Simulation summary

DFT (r2SCAN) run on tetragonal Mg2NiAu4 (I4/mmm) finished: unit cell volume (Z = 2) = 242.5 Å³
BLYP run on Ta2VMo (Fm-3m) finished: unit cell volume (Z = 4) = 272.0 Å³